compound & symmetry & system & functional & remark & result \\
\hline
Y2SnSe & R-3m & 119Sn Mössbauer spectrum & r²SCAN+rVV10 & - & tin isomer shift referenced to SnO$_{2}$ or CaSnO$_{3}$ 1.91 mm/s; QS(Sn) 0.23 mm/s; Sn-site V$_{zz}$ -2.79 ×10²¹ V/m²; quadrupole asymmetry parameter for tin 0.00 \\
trigonal Mo$_{2}$Zn$_{9}$Al$_{3}$ & P-3m1, trigonal & - & r2SCAN & - & Mo 4d contribution to N(E$_{F}$) in states per eV per Mo atom 0.59; Zn 3d contribution to N(E$_{F}$) in states per eV per Zn atom 0.007; Al 3p contribution to N(E$_{F}$) in states per eV per Al atom 0.32 \\
monoclinic Ag$_{2}$NbF$_{8}$ & C2/m, monoclinic & - & r2SCAN & - & site-averaged Ag spin moment (incl. induced contributions) 0.50 μ_B \\
PdCoO$_{2}$(01-12)/tetragonal HfO$_{2}$(100) & - & - & r²SCAN+rVV10 & this method failed a lab check: work of separation & separation work 1.44 J/m^2 \\
monoclinic Na$_{4}$CuAuAs$_{2}$ & C2/m, monoclinic & - & r²SCAN shifted to the HSE06 gap & - & calculated absorption onset energy minus bandgap 0.20 eV; direct absorption onset at α = 10 μm⁻¹ 1.42 eV; ideal solar conversion efficiency of a 0.5 micron thick PV cell without phonon-assisted absorption 28.3 % \\
orthorhombic Y$_{5}$Zn$_{2}$Te$_{2}$ & Cmce, orthorhombic & - & r²SCAN+rVV10 & - & density of states at the Fermi level with spin-orbit coupling 0.62 per eV per atom \\
K2F3 & Imma & - & r²SCAN shifted to the HSE06 gap & - & direct absorption onset at α = 1 μm⁻¹ 3.13 eV; calculated absorption onset energy minus bandgap 0.18 eV; direct absorption onset at α = 10 μm⁻¹ 5.29 eV; direct contribution to the absorption coefficient at 589 nm 0.00 per μm; ideal solar conversion efficiency of a 0.5 micron thick PV cell without phonon-assisted absorption 2.5 % \\
LiNbO3-type zinc metagermanate & - & point defect V$_{O}$ & DD-RSH-CAM & further charges may be stable & charge-state transition level (+2/0) referenced to the VBM 3.81 eV; charge-state transition level (+2/0) under the CBM 1.15 eV \\
rhombohedral Sc$_{2}$NaCuO$_{4}$ & R-3m, rhombohedral & superlattice, 1/1 stacking & r2SCAN & - & cell volume per atom 13.5 Å³/atom \\
Mg3IrAl3Si2 & P-62m & - & r2SCAN & - & CIE L* 78; CIELAB red-green coordinate a* -4; b* (CIELAB color) 6; C* value in CIELAB color space 7 \\
orthorhombic Zr$_{3}$PdPt$_{2}$InAl$_{2}$ & Amm2, orthorhombic & - & r2SCAN & - & Pd–Al nearest-neighbor distance 2.56 Å; Pt–Al nearest-neighbor distance 2.68 Å; Pd–In nearest-neighbor distance 2.71 Å; Zr–Pt nearest-neighbor distance 2.76 Å; Zr–Pd nearest-neighbor distance 2.80 Å \\
monoclinic TlSbF$_{4}$ & C2, monoclinic & - & HSE06 & doubtful: it includes the strain energy of another functional's geometry & enthalpy of formation -2.23 eV per atom \\